formula & space group & theory & result \\
\hline
CsNaCl2 & P4/nmm & MACE-MPA-0+D3(BJ) (machine-learned potential) & conventional cell volume 264.0 Å³; number of formula units Z 2; volume per atom 33.01 Å³ \\
beta-LiGaO2 & - & r2SCAN+D4 & conventional cell volume 169.6 Å³; number of formula units Z 4 \\
MgHg3ZnTe5 & R3m & SOGGA11 & conventional cell volume (hexagonal axes) 1097 Å³; number of formula units Z 3 \\
Hg3Te2Cl2 & I213 & PET-MAD-S 1.6 (machine-learned potential) & conventional cell volume (Z = 4) 838.7 Å³ \\
Li2MgCdAs2 & P-4m2 & MACE-MPA-0 (machine-learned potential) & conventional cell volume 123.7 Å³; number of atoms in the cell 6 \\
2H-GaP & - & WC & conventional cell volume 82.04 Å³; number of formula units Z 2 \\
Sr2MgHfO5 & Ima2 & HSEsol & conventional cell volume 513.4 Å³; number of atoms in the cell 36; volume per atom 14.26 Å³ \\
perovskite TlCoF3 & - & r2SCAN+U & conventional cell volume 70.75 Å³; number of atoms in the cell 5 \\
ZnInAsSe & Pmn21 & r2SCAN+rVV10 & conventional cell volume (8 atoms) 202.2 Å³; volume per atom 25.27 Å³ \\
Li2InAlS2Se2 & C2 & PET-OMat-S (machine-learned potential) & conventional cell volume (16 atoms) 374.7 Å³ \\
LaPdGe & I41md & r2SCAN & conventional cell volume 277.9 Å³; number of formula units Z 4 \\
NaH & Fm-3m & rVV10 & conventional cell volume 109.4 Å³; number of atoms in the cell 8; volume per atom 13.67 Å³ \\
CaPb2Hf3O9 & Cmmm & BEEF-vdW & conventional cell volume (Z = 2) 427.2 Å³ \\
HfTi3C2N2 & I4/mmm & r2SCAN & conventional cell volume 167.0 Å³; number of atoms in the cell 16; volume per atom 10.44 Å³ \\
CsAuS & Cmcm & N12 & conventional cell volume (Z = 4) 412.4 Å³; volume per atom 34.37 Å³ \\
Bi2Sn2Te5 & P-3m1 & rev-vdW-DF2 & conventional cell volume 302.7 Å³; number of atoms in the cell 9 \\
Cu3Ga & P63/mmc & r2SCAN & conventional cell volume (Z = 2) 97.12 Å³; volume per atom 12.14 Å³ \\
InAgO & F-43m & SevenNet-0 (machine-learned potential) & conventional cell volume 196.3 Å³; number of atoms in the cell 12 \\
AgCd2GaO4 & Aem2 & MACE-MPA-0 (machine-learned potential) & conventional cell volume 498.7 Å³; number of atoms in the cell 32; volume per atom 15.58 Å³ \\
Cd2P2Se6 & R-3 & HSE06+D3 & conventional cell volume (hexagonal axes, 30 atoms) 702.9 Å³ \\
Ca2GeSiN4 & Pbca & r2SCAN & conventional cell volume (64 atoms) 811.5 Å³; volume per atom 12.68 Å³ \\
layered alpha-LiAlO2 & - & PBEsol & conventional cell volume (hexagonal axes) 96.51 Å³; number of formula units Z 3 \\
rhombohedral Gd2Fe17 & R-3m & PBE & conventional cell volume (hexagonal axes) 771.2 Å³; number of atoms in the cell 57; volume per atom 13.53 Å³ \\
Hf6Ge2N & P-31m & PET-MAD-S 1.6 (machine-learned potential) & conventional cell volume (Z = 1) 176.1 Å³ \\